Simulation summary

crystal, space group, case, functional, remark, result, experimental value
Hf-Zr-Fe compound Hf₅ZrFe₆, "Cmmm, #65", -, DFT-r2SCAN, -, energy above the hull (EAH) 85 meV/atom; atomisation energy per atom 5.57 eV atom⁻¹; N(EF) 0.33 per eV per atom; bare Sommerfeld coefficient 9.5 mJ/(mol K²); crystallographic density Dx 11.77 g cm⁻³; heat of formation with spin-orbit effects included -0.122 eV atom⁻¹, -
Zr2Fe3Si, P63/mmc, -, DFT-r2SCAN, -, energy above the hull (EAH) 0.0 meV/atom; atomisation energy per atom 5.46 eV atom⁻¹; N(EF) 0.43 per eV per atom; bare Sommerfeld coefficient 6.12 mJ/(mol K²); crystallographic density Dx 7.15 g cm⁻³, -
barium lead chromium oxide BaPbCr₂O₅, "Pnma, #62", -, "PET-OMat, harmonic, at constant volume, on a structure that the potential relaxed and DFT didn't", -, "constant-volume heat capacity CV at 298 K (MLIP, harmonic approximation) 187.2 J/(mol K)", -
strontium rhodium germanide SrRhGe₃, "I4mm, #107", -, DFT-r2SCAN, -, Cv(50 K) 43.5 J/(mol K); Cv(100 K) 88.0 J/(mol K); Cv(200 K) 113.5 J/(mol K); Cv(298 K) 119.5 J/(mol K); Cv(600 K) 123.5 J/(mol K); Cv(1000 K) 124.0 J/(mol K), -
Y6Ag16Al7, Fm-3m, -, DFT-r2SCAN, -, energy above the hull (EAH) 3 meV/atom; atomisation energy per atom 3.65 eV atom⁻¹; N(EF) 0.44 per eV per atom; bare Sommerfeld coefficient 30.2 mJ/(mol K²); crystallographic density Dx 7.27 g cm⁻³, -
Mo-Pt-Ni compound MoPtNi₂, "I-4m2, #119", "(100) face, 5.4 Å film", PBEsol+DMFT, -, Sommerfeld constant 19.656 mJ/(mol K²), -
trirutile MgTa₂O₆, -, -, DFT-r2SCAN, -, S_vib(50 K) 13.5 J/(mol K); S_vib(100 K) 41.4 J/(mol K); S_vib(200 K) 107.1 J/(mol K); S_vib(298 K) 166.5 J/(mol K); S_vib(600 K) 298.8 J/(mol K); S_vib(1000 K) 407.7 J/(mol K), -
Nb-Pd compound Nb₃Pd₂, "I4/mmm, #139", -, DFT-r2SCAN, -, energy above the hull (EAH) 24 meV/atom; atomisation energy per atom 5.76 eV atom⁻¹; N(EF) 0.79 per eV per atom; bare Sommerfeld coefficient 9.30 mJ/(mol K²); crystallographic density Dx 9.88 g cm⁻³, "Nb0.6Pd0.4 (alloy, α-Mn type, I-43m): density 10.2 g/cm³; Nb0.6Pd0.4 (alloy, σ, P42/mnm): Sommerfeld coefficient 2.66 mJ/(mol K²)"
La-Pd-Ag-In compound LaPdAg₂In₄, "R-3m, #166", -, DFT-r2SCAN, -, energy above the hull (EAH) 101 meV/atom; atomisation energy per atom 3.30 eV atom⁻¹; N(EF) 0.43 per eV per atom; bare Sommerfeld coefficient 8.16 mJ/(mol K²); crystallographic density Dx 8.49 g cm⁻³, -
amorphous W74P18Pt8, -, -, DFT-r2SCAN, a learned potential made the glass, N(EF) 0.57 per eV per atom; γ_bare 1.6 ×10⁻⁴ k_B/K per atom, -
magnesium aluminum oxide Mg₃Al₁₄O₂₄, "Cm, #8", -, DFT-r2SCAN, -, S_vib(50 K) 8 J/(mol K); S_vib(100 K) 49 J/(mol K); S_vib(200 K) 242 J/(mol K); S_vib(298 K) 463 J/(mol K); S_vib(600 K) 1021 J/(mol K); S_vib(1000 K) 1505 J/(mol K), -
V-In compound V₂In, "I4/mmm, #139", +3% uniaxial strain along [001], PBEsol+DMFT, -, Sommerfeld constant 6.987 mJ/(mol K²), -
Ta-Ru-In compound TaRu₂In, "Fm-3m, #225", -, PET-OMAD-S (machine-learned potential), -, lowest optical-branch frequency at the BZ center (negative for an imaginary mode) 138.9 cm-1; average linear CTE at room temperature 7.087 ×10⁻⁶ K⁻¹; Gruneisen gamma at room temperature 1.946; isobaric heat capacity at room temperature 95.28 J/(mol K); entropy at 298.15 K 128.48 J/(mol K), -
bismuth scandium selenide BiSc₆Se₅, "C2/m, #12", -, DFT-r2SCAN, -, energy above the hull (EAH) 54 meV/atom; atomisation energy per atom 4.87 eV atom⁻¹; N(EF) 0.54 per eV per atom; bare Sommerfeld coefficient 15.2 mJ/(mol K²); crystallographic density Dx 5.63 g cm⁻³; heat of formation with spin-orbit effects included -1.612 eV atom⁻¹, -
scandium nickel antimonide ScNi₂Sb, "P6₃/mmc, #194", -, PBEsol+DMFT, -, Sommerfeld constant 9.908 mJ/(mol K²), -
Zr-Cu-Al compound Zr₂Cu₅Al, "Pbam, #55", -, DFT-r2SCAN, -, energy above the hull (EAH) 60 meV/atom; atomisation energy per atom 4.54 eV atom⁻¹; N(EF) 0.50 per eV per atom; bare Sommerfeld coefficient 9.36 mJ/(mol K²); crystallographic density Dx 7.43 g cm⁻³, -
V3Mo3Sb2, R32, -, PBEsol+DMFT, -, Sommerfeld constant 15.840 mJ/(mol K²), -
titanium nitride Ti₄N, "Pm-3m, #221", on the lattice of Zr4N, PBEsol+DMFT, -, Sommerfeld constant 25.085 mJ/(mol K²), -
Z-phase TaCrN, -, -1.5% biaxial strain in the (001) plane, PBEsol+DMFT, -, Sommerfeld constant 2.415 mJ/(mol K²), -
nickel tantalum hydride NiTa₂H₁₂, "P-1, #2", -, PBEsol+DMFT, -, Sommerfeld constant 4.51 mJ/(mol K²), -
lithium calcium ruthenium oxide LiCa₃RuO₆, "R-3c, #167", -, DFT-r2SCAN, -, S_vib(50 K) 9 J/(mol K); S_vib(100 K) 46 J/(mol K); S_vib(200 K) 140 J/(mol K); S_vib(298 K) 220 J/(mol K); S_vib(600 K) 388 J/(mol K); S_vib(1000 K) 524 J/(mol K), -
Y₆P₃Se₂S, "C2/m, #12", -, DFT-r2SCAN, -, energy above the hull (EAH) 4 meV/atom; atomisation energy per atom 5.65 eV atom⁻¹; N(EF) 0.33 per eV per atom; bare Sommerfeld coefficient 9.2 mJ/(mol K²); crystallographic density Dx 4.91 g cm⁻³, -
Ir2Co8NiRu, C2, -, PBEsol+DMFT, -, Sommerfeld constant 104.71 mJ/(mol K²), -
NiCoMoS4, I-42d, -, "PET-OMat, harmonic, on a structure that the potential relaxed and DFT didn't", -, "MLIP ratio of the top to the bottom of the first phonon gap (1 if gapless) 1.02; vibrational zero-point energy calculated with a machine learning force field 47.8 meV/atom; S_vib (298 K, MLIP) 165.2 J/(mol K)", -